Simulation summary

HSE06 predicts that Al on Hf's site next to Ta on Hf's site in monoclinic HfO2 in P21/c (remark: the host may rearrange around Al_Hf–Ta_Hf(+2); the host may rearrange around Al_Hf(+1)) has a binding energy of the complex ((Al(Hf)–Ta(Hf))^{2+} formed from Al(Hf)^{1+} + Ta(Hf)^{1+}, energy cost of separating the pair) of -0.07 eV.
r2SCAN+rVV10 gives P63/mmc GaS(0001)/Fd-3m Si(110) a W_sep of 0.197 J/m2, a minimum atom–atom distance between film and substrate of 3.39 Å and a dipole-induced potential shift at the interface of -0.219 eV.
r2SCAN gives As1 Mo1 O6 Rb1 in Fddd an elastic stiffness C11 of 55.5 GPa, an elastic stiffness C12 of 20.0 GPa, an elastic stiffness C13 of 43.2 GPa, an elastic stiffness C22 of 54.8 GPa, an elastic stiffness C23 of 26.0 GPa and an elastic stiffness C33 of 95.4 GPa.
r2SCAN+U+rVV10 predicts that FeBAs2O6 in C2/c has a m*_DOS,h of 7.2 m_e, a Nv at room temperature of 4.9e+20 per cm³ and a splitting between the top valence band and the next same-spin band of 0.06 eV.
When YVO4 (I41/amd) is measured, the Young's modulus is 133 GPa. r2SCAN gives scheelite-type YVO4 a G-modulus of 64 GPa and a Young modulus of 170 GPa.
r2SCAN predicts that intermetallic YMgAg6 in C2/m has an average Bader charge of Y of 1.71 e, an average Bader charge of Mg of 1.57 e and an average Bader charge of Ag of -0.55 e.
r2SCAN predicts that ruthenium manganese germanide (Ru2MnGe) in P4/mmm has a real part of the dielectric function at 633 nm of 8.3 and an absorptive part ε2 of the complex permittivity for 633 nm light of 22.
HSE06+BSE gives As1 O8 Sb1 Sc1 Y1 in I-4m2 a binding energy Eb of the lowest-energy direct exciton of 0.945 eV, an optical gap (lowest bright exciton) of 4.020 eV and a BSE refractive index at 589 nm of 1.998.
HSE03 predicts that Mo2IrSi3 in P4/mmm (+3% biaxial strain in the (110) plane) has an atomic volume of 13.7 Å³ per atom.
r2SCAN with spin–orbit coupling predicts that lanthanum aluminum rhodium oxide (La3Al2RhO9) in P-3m1 has a magnitude of the valence-band spin splitting of 0.00 meV, a valence-band spin-splitting strength αv of 0.00 eV Å, a conduction-band spin splitting Δc of 0.00 meV and a coefficient α of the linear-in-k spin splitting in the conduction band of 0.00 eV Å.
r2SCAN gives Sr2Ru2BP2 in C2/m an interband imaginary permittivity ε″ at 0.5 eV of 15, an interband imaginary permittivity ε″ at 0.75 eV of 12, an interband imaginary permittivity ε″ at 1 eV of 12, an interband imaginary permittivity ε″ at 1.25 eV of 13, an interband imaginary permittivity ε″ at 1.5 eV of 13 and an interband imaginary permittivity ε″ at 2 eV of 11.
PET-MAD-S 1.6+D3(BJ) (machine-learned potential) gives Al5C3N in P63mc a formation energy of -0.51 eV per atom.
r2SCAN+rVV10 gives potassium vanadium telluride (KV5Te8) in C2/m a (ρλ)_max (worst transport axis) of 220 ×10⁻¹⁶ Ω m² and a charge-current spin polarization Pj of 81 %.
LDA gives intermetallic NbRh2 in Fd-3m (with the lattice vectors of NbCo2) a calculated Eg of 0.00 eV.
r2SCAN predicts that LaCu2ZnAl in I-4m2 has an atomic volume of 18.4 Å³ per atom.
HSE06 with spin–orbit coupling gives strontium gold scandium telluride (SrAuScTe3) in P21/m an intrinsic Seebeck coefficient at room temperature of 188 uV/K and an intrinsic Seebeck coefficient at 600 K of 55 uV/K.